{"compound": "Cu2Ge3O8", "space_group": "C2/m", "method": "r2SCAN", "averaged Cu self-IFC [N/m]": 166, "averaged Ge self-IFC [N/m]": 434, "averaged O self-IFC [N/m]": 256}
{"compound": "Na2PdSe2 (sodium palladium selenide)", "space_group": "Cmc2_1", "method": "r2SCAN", "averaged Na self-IFC [N/m]": 28, "averaged Pd self-IFC [N/m]": 169, "averaged Se self-IFC [N/m]": 105}